compound	symmetry	case	functional	result
CaB4O7	Pmn21	-	r2SCAN	powder d 0.85 pm/V; largest d with pump and harmonic polarised alike 1.43 pm/V; Miller ratio 0.102 pm/V
Ti2MoCo3Si3	Amm2, no. 38	-	r2SCAN	formation energy -0.63 eV per atom
Rh2Cu3Zn3	Pmmm	-	r2SCAN	plasma energy 5.3 eV; root mean square Fermi speed 0.72 ×10⁶ m/s; states of both spins at Fermi level 0.26 per eV per atom; electron phonon coupling lambda 0.17; transport electron phonon coupling 0.19; phonon energy below which half of the transport coupling lies 15 meV
ordered Cd0.2Zn0.8Se	R3m, no. 160	H interstitial defect (H_i)	HSE06	transition level above valence band (+1/-1) 1.45 eV; transition level below conduction band (+1/-1) 0.45 eV
VB	Pnma	on the lattice of MnB	TM	density of states within about 0.2 eV of the Fermi level 0.220 states/eV per atom
V6WFe	Amm2	-0.5% biaxial strain in the (001) plane	HISS	calculated band gap 0.00 eV
CaZnAsCl	R-3m	sheet, 1 layer	r2SCAN+D3(BJ)	cleavage energy 0.24 J/m²
glaserite-type K3YV2O8	-	-	HSE06	electronic permittivity 3.03; refractive index 1.74; birefringence 0.001; reflectance below the gap 0.073; electronic polarisability 22.0 Å³ per formula unit
Ta2Cr3Mn	R-3m	-	HSEsol	density of states within about 0.2 eV of the Fermi level 0.662 states/eV per atom
La3Te2S	P-3m1	-	PBEsol + SOC	plasma energy (a) 3.7 eV; plasma energy (c) 4.0 eV
KNaPbCl6	P-31c, no. 163	-	r2SCAN+rVV10	electrons per atom (filled shells, K 3p) 6.0; band centre from the valence band top (filled shells, K 3p) -10.84 eV; electrons per atom (filled shells, Pb 6s) 1.3; band centre from the valence band top (filled shells, Pb 6s) -7.40 eV; electrons per atom (filled shells, Pb 6p) 1.6; electrons per atom (filled shells, Cl 3p) 5.5
SrMo2O5	P3m1, no. 156	-	r2SCAN	formation energy -2.41 eV per atom
BaTi4O6	Pmm2	-	r2SCAN+U	bulk over shear modulus 1.77; longitudinal sound speed 7.62 km/s; transverse sound speed 4.33 km/s; mean sound speed 4.81 km/s; Debye temperature 622 K; minimum lattice thermal conductivity 1.7 W/(m K)
Ca12Co7FeO24	P2	-	r2SCAN+U	mean electron effective mass 35.00 electron masses
Mn2Co3Ga	Cmmm	-	r2SCAN	states at the Fermi level 0.43 per eV per atom
RuCoNi2Si8	I4/mmm, no. 139	neutral antisite Ni on the Si sublattice (Ni_Si) (site 2 of 2), 24-atom host supercell	optB88-vdW	density of states within about 0.4 eV of the Fermi level 0.396 states/eV per atom